Calculations on a vacancy of Si next to interstitial H in alpha-quartz SiO2 [P3221] with DFT-HSE06 (remark: v_Si–H_i(-3) may not be converged; v_Si(-4) may not be converged) yield an E_b (positive = bound) for E_F at the CBM of 1.20 eV.

With DFT-HSE06, we obtain for oxygen substituting for arsenic adjacent to nitrogen substituting for arsenic in zinc-blende GaAs an E_b (positive = bound) for E_F at the VBM of 0.23 eV, an E_b (positive = bound) for E_F at midgap of 0.23 eV and an E_b (positive = bound) for neutral pair from neutral constituents of 0.36 eV.

With DFT-HSE06, we obtain for titanium substituting for silicon adjacent to fluorine substituting for carbon in 4H-SiC [P6₃mc, no. 186] an E_b (positive = bound) for E_F at the VBM of 0.75 eV, an E_b (positive = bound) for E_F at midgap of 0.89 eV, an E_b (positive = bound) for E_F at the CBM of 2.16 eV and an E_b (positive = bound) for neutral pair from neutral constituents of 1.80 eV.

With DFT-HSE06, we obtain for an aluminum substitutional adjacent to an aluminum substitutional in diamond-cubic Ge [Fd3̄m, no. 227] an E_b (positive = bound) for E_F at midgap of -0.82 eV and an E_b (positive = bound) for E_F at the CBM of -0.82 eV.

With DFT-HSE06, we obtain for interstitial fluorine adjacent to yttrium substituting for calcium in cubic CaF₂ an E_b (positive = bound) for (Y_Ca-Fᵢ)• from Y_Ca• + Fᵢ× of 0.02 eV and an E_b (positive = bound) for (Y_Ca-Fᵢ)× from Y_Ca• + Fᵢ′ of 0.61 eV.

Calculations on yttrium substituting for aluminum adjacent to silicon substituting for aluminum in wurtzite AlN [P6₃mc, no. 186] with PBE0 yield an E_b (positive = bound) for (Si_Al-Y_Al)• from Si_Al• + Y_Al× of 0.13 eV and an E_b (positive = bound) for (Si_Al-Y_Al)′ from Si_Al′ + Y_Al× of 0.59 eV.

With DFT-HSE06, we obtain for the arsenic–vacancy pair in diamond cubic Si [Fd3̄m, no. 227] (remark: the host may rearrange around v_Si(-2)) an E_b (positive = bound) for E_F at the CBM of 1.57 eV.

Calculations on Cl on S's site next to Mo on W's site in 2H-WS2 [P63/mmc] with DFT-HSE06 yield an E_b (positive = bound) for E_F at the VBM of 0.06 eV, an E_b (positive = bound) for E_F at midgap of 0.06 eV, an E_b (positive = bound) for E_F at the CBM of 0.35 eV and an E_b (positive = bound) for neutral pair from neutral constituents of 0.35 eV.

Calculations on nitrogen substituting for oxygen adjacent to magnesium substituting for scandium in cubic Sc₂O₃ [Ia3̄, no. 206] with DFT-HSE06 yield an E_b (positive = bound) for E_F at midgap of -0.57 eV, an E_b (positive = bound) for E_F at the CBM of -0.57 eV and an E_b (positive = bound) for neutral pair from neutral constituents of 1.65 eV.

With DFT-HSE06, we obtain for tin substituting for gallium adjacent to germanium substituting for gallium in β-Ga₂O₃ [C2/m, no. 12] an E_b (positive = bound) for (Ge_Ga-Sn_Ga)•• from Ge_Ga• + Sn_Ga• of -0.37 eV.

Calculations on yttrium substituting for hafnium adjacent to calcium substituting for hafnium in baddeleyite-type HfO₂ with PBE0 (remark: the host may rearrange around Ca_Hf–Y_Hf(-1); the host may rearrange around Ca_Hf(0)) yield an E_b (positive = bound) for (Ca_Hf-Y_Hf)′ from Ca_Hf× + Y_Hf′ of 0.49 eV.

With DFT-HSE06, we obtain for a phosphorus monovacancy adjacent to sulfur substituting for phosphorus in ZB InP an E_b (positive = bound) for E_F at the VBM of -0.66 eV and an E_b (positive = bound) for E_F at midgap of -0.09 eV.

Calculations on an aluminum monovacancy adjacent to nitrogen substituting for oxygen in theta-Al₂O₃ with DFT-HSE06 (remark: N_O–v_Al(+2) can rearrange into a lower defect; N_O–v_Al can rearrange into a lower defect; the host may rearrange around v_Al(+1)) yield an E_b (positive = bound) for (N_O-V_Al)•• from N_O• + V_Al• of 5.38 eV.

With DFT-r2SCAN, we obtain for an oxygen monovacancy adjacent to fluorine substituting for oxygen in cubic In₂O₃ an E_b (positive = bound) for (F_O-V_O)••• from F_O• + V_O•• of -0.67 eV and an E_b (positive = bound) for (F_O-V_O)•• from F_O• + V_O• of -0.31 eV.

With DFT-HSE06, we obtain for silicon substituting for aluminum adjacent to magnesium substituting for aluminum in rhombohedral LaAlO₃ (remark: a level of Mg_Al–Si_Al may be missing) an E_b (positive = bound) for neutral pair from neutral constituents of 5.33 eV.

With DFT-r2SCAN, we obtain for a nitrogen monovacancy adjacent to oxygen substituting for nitrogen in β-Si₃N₄ (remark: the host may rearrange around O_N–v_N(-4); O_N–v_N(-4) may not be converged; the host may rearrange around O_N(-3); some electrons of O_N(-3) may be the host's own) an E_b (positive = bound) for (O_N-V_N)′′′′ from O_N′′′ + V_N′ of 1.08 eV.

Calculations on Ga on Zr's site next to Ge on Zr's site in monoclinic ZrO2 [P21/c] with DFT-HSE06 (remark: the host may rearrange around Ga_Zr–Ge_Zr(+2); the host may rearrange around Ga_Zr(+1); a level of Ga_Zr–Ge_Zr may be missing) yield an E_b (positive = bound) for (Ga_Zr-Ge_Zr)•• from Ga_Zr• + Ge_Zr• of 0.44 eV.

Calculations on a nitrogen–boron divacancy in h-BN [P6₃/mmc, no. 194] with DFT-HSE06 (remark: v_B can rearrange into a lower defect) yield an E_b (positive = bound) for (V_B-V_N)× from V_B′ + V_N• of 4.68 eV and an E_b (positive = bound) for (V_B-V_N)′ from V_B′ + V_N× of 5.98 eV.

Calculations on Si on Hf's site next to Y on Hf's site in HfSiO4 [I41/amd] with DFT-HSE06 (remark: the host may rearrange around Si_Hf–Y_Hf(+1); the host may rearrange around Si_Hf(+2)) yield an E_b (positive = bound) for (Si_Hf-Y_Hf)• from Si_Hf•• + Y_Hf′ of 0.85 eV.

With DFT-r2SCAN, we obtain for sulfur substituting for phosphorus adjacent to cadmium substituting for gallium in zinc-blende GaP [F4̄3m, no. 216] an E_b (positive = bound) for (Cd_Ga-S_P)× from Cd_Ga′ + S_P• of 0.71 eV.

Calculations on a tin divacancy in α-SnO [P4/nmm, no. 129] with DFT-HSE06 (remark: the host may rearrange around v_Sn–v_Sn(-2)) yield an E_b (positive = bound) for E_F at the VBM of 0.18 eV, an E_b (positive = bound) for E_F at midgap of -0.43 eV and an E_b (positive = bound) for neutral pair from neutral constituents of 0.18 eV.

Calculations on a vacancy of Se next to a vacancy of W in 2H-WSe2 [P63/mmc] with DFT-r2SCAN (remark: the host may rearrange around v_Se–v_W(-2)) yield an E_b (positive = bound) for (V_Se-V_W)′′ from V_Se× + V_W′′ of 1.65 eV.

With DFT-r2SCAN, we obtain for interstitial zinc adjacent to sodium substituting for zinc in wurtzite ZnO [P6₃mc, no. 186] (remark: Na_Zn–Zn_i(+1) has rearranged away from the named sites; a level of Na_Zn may be missing) an E_b (positive = bound) for (Na_Zn-Znᵢ)• from Na_Zn′ + Znᵢ•• of 2.22 eV.

With DFT-HSE06, we obtain for a hydrogen interstitial adjacent to an oxygen monovacancy in hexagonal La₂O₃ (remark: the atom fills the vacancy) an E_b (positive = bound) for E_F at midgap of 0.32 eV and an E_b (positive = bound) for neutral pair from neutral constituents of 2.90 eV.

With DFT-HSE06, we obtain for silicon substituting for gallium adjacent to aluminum substituting for gallium in wurtzite GaN an E_b (positive = bound) for (Al_Ga-Si_Ga)• from Al_Ga× + Si_Ga• of -0.02 eV.

Calculations on La on Hf's site next to La on Hf's site in HfZrO4 [Pc] (an ordered alloy) with DFT-HSE06 (remark: La_Hf–La_Hf(-2) can rearrange into a lower defect; La_Hf–La_Hf can rearrange into a lower defect) yield an E_b (positive = bound) for (La_Hf-La_Hf)′′ from La_Hf′ + La_Hf′ of -0.26 eV.

With DFT-HSE06, we obtain for a gallium monovacancy adjacent to beryllium substituting for gallium in zinc-blende GaSb (remark: Be_Ga–v_Ga can rearrange into a lower defect) an E_b (positive = bound) for (Be_Ga-V_Ga)′′ from Be_Ga′ + V_Ga′ of -0.26 eV and an E_b (positive = bound) for (Be_Ga-V_Ga)′′′ from Be_Ga′ + V_Ga′′ of -0.38 eV.

With DFT-HSE06, we obtain for a hydrogen interstitial adjacent to magnesium substituting for titanium in anatase TiO₂ [I4₁/amd, no. 141] an E_b (positive = bound) for (Mg_Ti-Hᵢ)′ from Mg_Ti′′ + Hᵢ• of 0.41 eV.

Calculations on silicon substituting for gallium adjacent to hafnium substituting for indium in InGaZnO₄ [P2/m, no. 10] (an ordered alloy) with DFT-HSE06 yield an E_b (positive = bound) for (Hf_In-Si_Ga)•• from Hf_In• + Si_Ga• of -0.13 eV.